First-principles data

## baddeleyite-type HfO2, uniaxially strained by +3% along [001]
GW (G0W0 from HSE06) results
computed band gap E_g: 6.28 eV
observed: unstrained HfO2 (monoclinic, P21/c): band gap = 5.8 eV

## GeS2 (I-42d), under biaxial strain of +1% in the (100) plane
HSE06 results
computed band gap E_g: 3.80 eV
observed: unstrained GeS2 (amorphous): optical gap = 3.07 eV (298 K, Tauc gap)

## ClO2SbSn (Cmcm)
HSE06 results
computed band gap E_g: 2.35 eV

## Ba2O6SnTi (P4/mmm), uniaxially strained by +1.5% along [001]
GW (G0W0 from PBE) results
computed band gap E_g: 3.22 eV

## antiperovskite Ca3OSn
HSE06 results
computed band gap E_g: 0.43 eV

## Cl6LiNaPb2 (R3), in the NaLiSn2Cl6 lattice
HSE06 results
computed band gap E_g: 4.82 eV

## C10H13CuN3O6 (P-1)
HSE06 results
computed band gap E_g: 3.59 eV

## AgGaTe3Zn (C2221)
HSE06 results
computed band gap E_g: 1.46 eV

## Co2MoP4W (P-6m2)
HSE06 results
computed band gap E_g: 0.00 eV

## As2O6Pd (P-31m)
GW (G0W0 from r2SCAN) results
computed band gap E_g: 3.12 eV

## Ca2OsBiO6 (R-3), -3% biaxial strain in the (0001) plane
HSE06 results
computed band gap E_g: 1.66 eV

## Pd3PtS4 (P42/m)
r2SCAN results
computed band gap E_g: 0.18 eV